Computed values

- Al2CrCl8 in Pca21: r2SCAN+U+rVV10 valence-band effective DOS at 300 K 3.7e+20 per cm³, ΔE to next VB (same spin) 0.00 eV, E<sub>VBM</sub> − E<sub>VBM</sub>(opposite spin) 1.84 eV
- RhMgBa<sub>3</sub>O<sub>6</sub> in #167: DFT (r2SCAN) valence-band effective DOS at 300 K 7.6e+19 per cm³, ΔE to next VB (same spin) 0.11 eV, E<sub>VBM</sub> − E<sub>VBM</sub>(opposite spin) 0.23 eV
- SrLaCoFeO6 in Cm: r2SCAN+U valence-band effective DOS at 300 K 5.8e+19 per cm³, ΔE to next VB (same spin) 0.00 eV, E<sub>VBM</sub> − E<sub>VBM</sub>(opposite spin) 0.56 eV
- TiMgTlBr<sub>6</sub> in #9: r2SCAN+U+rVV10 valence-band effective DOS at 300 K 3.6e+20 per cm³, ΔE to next VB (same spin) 0.00 eV, E<sub>VBM</sub> − E<sub>VBM</sub>(opposite spin) 0.48 eV
- WF5 in C2/c: r2SCAN+U+rVV10 valence-band effective DOS at 300 K 5.7e+20 per cm³, ΔE to next VB (same spin) 0.00 eV
- Eu3SnI8 in R-3m: r2SCAN+rVV10 valence-band effective DOS at 300 K 6.9e+20 per cm³, ΔE to next VB (same spin) 0.00 eV, E<sub>VBM</sub> − E<sub>VBM</sub>(opposite spin) 1.97 eV
- WKRb<sub>2</sub>F<sub>6</sub> in #225: r2SCAN+U valence-band effective DOS at 300 K 3e+21 per cm³, ΔE to next VB (same spin) 0.00 eV
- TaCrScO<sub>6</sub> in #102: r2SCAN+U valence-band effective DOS at 300 K 5.4e+19 per cm³, ΔE to next VB (same spin) 0.00 eV, E<sub>VBM</sub> − E<sub>VBM</sub>(opposite spin) 0.19 eV
- UMgK<sub>2</sub>S<sub>4</sub> in #10: r2SCAN+rVV10 valence-band effective DOS at 300 K 1.4e+20 per cm³, ΔE to next VB (same spin) 0.46 eV, E<sub>VBM</sub> − E<sub>VBM</sub>(opposite spin) 1.77 eV
- AmK<sub>3</sub>Si<sub>2</sub>O<sub>7</sub> in #63: DFT (r2SCAN) valence-band effective DOS at 300 K 8.6e+20 per cm³, ΔE to next VB (same spin) 0.00 eV, E<sub>VBM</sub> − E<sub>VBM</sub>(opposite spin) 2.29 eV
- VP<sub>2</sub>H<sub>8</sub>Br<sub>6</sub> in #87: r2SCAN+rVV10 valence-band effective DOS at 300 K 1.8e+20 per cm³, ΔE to next VB (same spin) 0.25 eV, E<sub>VBM</sub> − E<sub>VBM</sub>(opposite spin) 0.30 eV
- IrNaKF<sub>6</sub> in #149: DFT (r2SCAN) valence-band effective DOS at 300 K 1.8e+21 per cm³, ΔE to next VB (same spin) 0.00 eV, E<sub>VBM</sub> − E<sub>VBM</sub>(opposite spin) 0.29 eV
- Pu<sub>3</sub>NpRb<sub>4</sub>S<sub>8</sub> in #166: r2SCAN+rVV10 valence-band effective DOS at 300 K 4.3e+19 per cm³, ΔE to next VB (same spin) 0.04 eV, E<sub>VBM</sub> − E<sub>VBM</sub>(opposite spin) 2.00 eV
- InW4Se8 in F-43m: DFT (r2SCAN) valence-band effective DOS at 300 K 5.7e+20 per cm³, ΔE to next VB (same spin) 0.00 eV, E<sub>VBM</sub> − E<sub>VBM</sub>(opposite spin) 0.09 eV
- K3Na2PuO6 in C2/m: DFT (r2SCAN) valence-band effective DOS at 300 K 4e+20 per cm³, ΔE to next VB (same spin) 0.00 eV, E<sub>VBM</sub> − E<sub>VBM</sub>(opposite spin) 0.07 eV
- V4O9 in C2/m: r2SCAN+U valence-band effective DOS at 300 K 2.8e+20 per cm³, ΔE to next VB (same spin) 0.00 eV, E<sub>VBM</sub> − E<sub>VBM</sub>(opposite spin) 1.85 eV
- FeCoRbCl<sub>6</sub> in #5: r2SCAN+U+rVV10 valence-band effective DOS at 300 K 4.9e+20 per cm³, ΔE to next VB (same spin) 0.00 eV, E<sub>VBM</sub> − E<sub>VBM</sub>(opposite spin) 0.04 eV
- SnScCo<sub>2</sub>O<sub>6</sub> in #146: r2SCAN+U valence-band effective DOS at 300 K 3e+20 per cm³, ΔE to next VB (same spin) 0.14 eV, E<sub>VBM</sub> − E<sub>VBM</sub>(opposite spin) 0.10 eV
- AlEuNaH<sub>6</sub> in #216: DFT (r2SCAN) valence-band effective DOS at 300 K 7.8e+19 per cm³, ΔE to next VB (same spin) 0.18 eV, E<sub>VBM</sub> − E<sub>VBM</sub>(opposite spin) 2.41 eV
- BaCoPuO6 in P-31c: r2SCAN+U valence-band effective DOS at 300 K 1.4e+20 per cm³, ΔE to next VB (same spin) 0.00 eV, E<sub>VBM</sub> − E<sub>VBM</sub>(opposite spin) 0.02 eV
- V<sub>2</sub>P<sub>3</sub>O<sub>12</sub> in #2: r2SCAN+U valence-band effective DOS at 300 K 8e+20 per cm³, ΔE to next VB (same spin) 0.12 eV, E<sub>VBM</sub> − E<sub>VBM</sub>(opposite spin) 1.02 eV
- Mn<sub>2</sub>LiSbO<sub>6</sub> in #146: r2SCAN+U valence-band effective DOS at 300 K 1e+20 per cm³, ΔE to next VB (same spin) 0.26 eV, E<sub>VBM</sub> − E<sub>VBM</sub>(opposite spin) 1.90 eV
- PuCaNa<sub>2</sub>F<sub>8</sub> in #119: DFT (r2SCAN) valence-band effective DOS at 300 K 1.6e+21 per cm³, ΔE to next VB (same spin) 0.16 eV, E<sub>VBM</sub> − E<sub>VBM</sub>(opposite spin) 1.79 eV
- VLi<sub>2</sub>K<sub>3</sub>F<sub>8</sub> in #164: r2SCAN+U valence-band effective DOS at 300 K 1.6e+21 per cm³, ΔE to next VB (same spin) 0.00 eV, E<sub>VBM</sub> − E<sub>VBM</sub>(opposite spin) 1.33 eV